## Ge4S6TeSe, sheet
r2SCAN+rVV10 results
remark: doubtful: it includes the strain energy of another functional's geometry
alloy formation energy referenced to the corresponding Ge2S3Se and Ge2S3Te sheets: 1.770 meV/atom